r2SCAN+U run on InCrO3 [Pnma, no. 62] finished: unit cell volume = 210.4 Å³, number of atoms in the cell = 20, volume per atom = 10.52 Å³
r2SCAN+rVV10 run on Na3YNp2Se6 [C2/m, no. 12] finished: unit cell volume (24 atoms) = 628.1 Å³
r2SCAN+rVV10 run on K4Os2OCl10 [I4/mmm] finished: unit cell volume = 843.2 Å³, number of formula units Z = 2
r2SCAN+rVV10 run on KLiBe2F6 [P3, no. 143] finished: unit cell volume (60 atoms) = 984.6 Å³
DFT (LDA) run on half-Heusler LiMgP [F-43m, no. 216] finished: unit cell volume (12 atoms) = 206.7 Å³
DFT (r2SCAN) run on Hf5Al2C3 [R-3m] finished: unit cell volume (hexagonal axes) = 473.0 Å³, number of formula units Z = 3
DFT (r2SCAN) run on SrSc2SiO6 [Pnma, no. 62] finished: unit cell volume = 478.8 Å³, number of formula units Z = 4
DFT (PBEsol) run on VMo2 [I4/mmm, no. 139] finished: unit cell volume = 87.03 Å³, number of atoms in the cell = 6, volume per atom = 14.50 Å³
PET-OMat-S (machine-learned potential) run on RuMo2Si2 [C2/m, no. 12] finished: unit cell volume (20 atoms) = 287.1 Å³
DFT (r2SCAN) run on Cs2AcLaSe3S [Pm, no. 6] finished: unit cell volume (Z = 1) = 294.9 Å³
BEEF-vdW run on Hg4Zn2S3Se3 [P3m1, no. 156] finished: unit cell volume = 326.2 Å³, number of formula units Z = 1
DFT (PBE) run on Pb4S2SeTe [P2/m] finished: unit cell volume = 238.6 Å³, number of formula units Z = 1, volume per atom = 29.83 Å³